{"formula": "TlI-type SnS", "xc": "HSE06 + spin-orbit coupling", "intrinsic thermopower at 300 K with a scattering rate proportional to the density of states [uV/K]": 412, "intrinsic thermopower at 600 K with a scattering rate proportional to the density of states [uV/K]": 134, "intrinsic thermopower at 900 K with a scattering rate proportional to the density of states [uV/K]": 31}
{"formula": "HgZnTe2", "sg": "P-4m2", "xc": "r²SCAN + spin-orbit coupling", "remark": "The undoped crystal's own electrons and holes change the coefficient by 10 μV/K or more up to 10¹⁸ per cm³ at 600 K and up to 10¹⁹ at 900 K, and the second set's often at heavier doping and lower temperature too. Those values, of which some even have their sign reversed, hang on the gap, and on giving electrons and holes the same relaxation time. r2SCAN usually makes a gap too narrow. HSE06 gives these bands a gap of 0.67 eV", "intrinsic thermopower at 300 K with a scattering rate proportional to the density of states [uV/K]": -496, "intrinsic thermopower at 600 K with a scattering rate proportional to the density of states [uV/K]": -244, "intrinsic thermopower at 900 K with a scattering rate proportional to the density of states [uV/K]": -163}
{"formula": "ZnGaAlTe2Se2", "sg": "P1, triclinic", "xc": "r²SCAN + spin-orbit coupling", "intrinsic thermopower at 900 K with a scattering rate proportional to the density of states [uV/K]": -475}
{"formula": "Bi2MgPtO6", "sg": "P2_1/c, monoclinic", "xc": "r²SCAN + spin-orbit coupling", "intrinsic thermopower at 900 K with a scattering rate proportional to the density of states [uV/K]": -900}
{"formula": "NbTe4", "sg": "P4/mcc", "xc": "r²SCAN + spin-orbit coupling", "remark": "The undoped crystal's own electrons and holes change the coefficient by 10 μV/K or more up to 10²¹ per cm³ at 300 K, up to 10²¹ at 600 K and up to 10²¹ at 900 K, and the second set's often at heavier doping and lower temperature too. Those values, of which some even have their sign reversed, hang on the overlap, and on giving electrons and holes the same relaxation time. r2SCAN can close a real gap. HSE06 gives these bands no gap", "intrinsic thermopower at 300 K with a scattering rate proportional to the density of states [uV/K]": -3, "intrinsic thermopower at 600 K with a scattering rate proportional to the density of states [uV/K]": -6, "intrinsic thermopower at 900 K with a scattering rate proportional to the density of states [uV/K]": -5}
{"formula": "Cu3AsSe4", "sg": "I-42m", "xc": "r²SCAN + spin-orbit coupling", "remark": "The undoped crystal's own electrons and holes change the coefficient by 10 μV/K or more up to 10²¹ per cm³ at 300 K, up to 10²¹ at 600 K and up to 10²¹ at 900 K, and the second set's often at heavier doping and lower temperature too. Those values hang on the overlap, and on giving electrons and holes the same relaxation time. r2SCAN can close a real gap. HSE06 gives these bands no gap", "intrinsic thermopower at 300 K with a scattering rate proportional to the density of states [uV/K]": 20, "intrinsic thermopower at 600 K with a scattering rate proportional to the density of states [uV/K]": 25, "intrinsic thermopower at 900 K with a scattering rate proportional to the density of states [uV/K]": 25}
{"formula": "MgAgAs-type LuNiSb", "xc": "r²SCAN + spin-orbit coupling", "remark": "The undoped crystal's own electrons and holes change the coefficient by 10 μV/K or more up to 10¹⁸ per cm³ at 300 K, up to 10¹⁹ at 600 K and up to 10²⁰ at 900 K, and the second set's often at heavier doping and lower temperature too. Those values hang on the gap, and on giving electrons and holes the same relaxation time. HSE06 gives these bands a gap of 0.31 eV", "intrinsic thermopower at 300 K with a scattering rate proportional to the density of states [uV/K]": 439, "intrinsic thermopower at 600 K with a scattering rate proportional to the density of states [uV/K]": 234, "intrinsic thermopower at 900 K with a scattering rate proportional to the density of states [uV/K]": 157}
{"formula": "HfNiSi", "sg": "Pnma, orthorhombic", "xc": "HSE06 + spin-orbit coupling", "intrinsic thermopower at 300 K with a scattering rate proportional to the density of states [uV/K]": -14, "intrinsic thermopower at 600 K with a scattering rate proportional to the density of states [uV/K]": -10, "intrinsic thermopower at 900 K with a scattering rate proportional to the density of states [uV/K]": -8}
{"formula": "PbSe2", "sg": "I4/mcm, tetragonal", "xc": "HSE06 + spin-orbit coupling", "intrinsic thermopower at 300 K with a scattering rate proportional to the density of states [uV/K]": 17, "intrinsic thermopower at 600 K with a scattering rate proportional to the density of states [uV/K]": -15, "intrinsic thermopower at 900 K with a scattering rate proportional to the density of states [uV/K]": -37}
{"formula": "Ag2SO4", "sg": "I-42m, tetragonal", "xc": "r²SCAN + spin-orbit coupling", "intrinsic thermopower at 900 K with a scattering rate proportional to the density of states [uV/K]": -670}
{"formula": "AuSiAs", "sg": "C2", "xc": "r²SCAN + spin-orbit coupling", "remark": "The undoped crystal's own electrons and holes change the coefficient by 10 μV/K or more up to 10¹⁸ per cm³ at 600 K and up to 10¹⁹ at 900 K, and the second set's often at heavier doping and lower temperature too. Those values hang on the gap, and on giving electrons and holes the same relaxation time. r2SCAN usually makes a gap too narrow. HSE06 gives these bands a gap of 0.78 eV", "intrinsic thermopower at 300 K with a scattering rate proportional to the density of states [uV/K]": 409, "intrinsic thermopower at 600 K with a scattering rate proportional to the density of states [uV/K]": 213, "intrinsic thermopower at 900 K with a scattering rate proportional to the density of states [uV/K]": 113}
{"formula": "Ca2CuZn2P3", "sg": "P6_3/mmc, hexagonal", "xc": "HSE06 + spin-orbit coupling", "intrinsic thermopower at 600 K with a scattering rate proportional to the density of states [uV/K]": 586, "intrinsic thermopower at 900 K with a scattering rate proportional to the density of states [uV/K]": 431}
{"formula": "AgBSe2", "sg": "P-1, triclinic", "xc": "r²SCAN + spin-orbit coupling", "remark": "The undoped crystal's own electrons and holes change the coefficient by 10 μV/K or more up to 10¹⁸ per cm³ at 900 K, and the second set's often at heavier doping and lower temperature too. Those values hang on the gap, and on giving electrons and holes the same relaxation time. r2SCAN usually makes a gap too narrow. HSE06 gives these bands a gap of 1.67 eV", "intrinsic thermopower at 600 K with a scattering rate proportional to the density of states [uV/K]": -756, "intrinsic thermopower at 900 K with a scattering rate proportional to the density of states [uV/K]": -507}
{"formula": "Au2SnS3", "sg": "Cmc21", "xc": "r²SCAN + spin-orbit coupling", "intrinsic thermopower at 900 K with a scattering rate proportional to the density of states [uV/K]": 169}
{"formula": "NaNbSe2", "sg": "P6_3/mmc, hexagonal", "xc": "r²SCAN + spin-orbit coupling", "remark": "The undoped crystal's own electrons and holes change the coefficient by 10 μV/K or more up to 10¹⁸ per cm³ at 600 K and up to 10¹⁹ at 900 K, and the second set's often at heavier doping and lower temperature too. Those values hang on the gap, and on giving electrons and holes the same relaxation time. r2SCAN usually makes a gap too narrow. HSE06 gives these bands a gap of 0.97 eV", "intrinsic thermopower at 600 K with a scattering rate proportional to the density of states [uV/K]": 368, "intrinsic thermopower at 900 K with a scattering rate proportional to the density of states [uV/K]": 213}
{"formula": "SrIrP", "sg": "P2_13, cubic", "xc": "HSE06 + spin-orbit coupling", "intrinsic thermopower at 300 K with a scattering rate proportional to the density of states [uV/K]": -6, "intrinsic thermopower at 600 K with a scattering rate proportional to the density of states [uV/K]": -13, "intrinsic thermopower at 900 K with a scattering rate proportional to the density of states [uV/K]": -19}